Crystal; Symmetry; Case; Method; Result
orthorhombic Al3Ga8Y3; Immm; -; r²SCAN; E_form -0.5 eV per atom
GeSiSe3; C2/m; As on Ge's site; r2SCAN+rVV10 with HSE06 band edges; "transition level ε(+1/−1) measured from the VBM 0.77 eV; transition level ε(+1/−1) measured down from the CBM 0.78 eV"
tetragonal IrRuLaAsSi; P4mm; superlattice, 2/2 stacking; HSE; average DOS within approximately ±0.4 eV of the Fermi level 0.330 states/eV per atom
hexagonal InPt3; P6_3/mmc; -; BEEF-vdW; "average DOS within approximately ±0.2 eV of the Fermi level 0.918 states/eV per atom; E − E(Pm-3m) 39.87 meV per atom"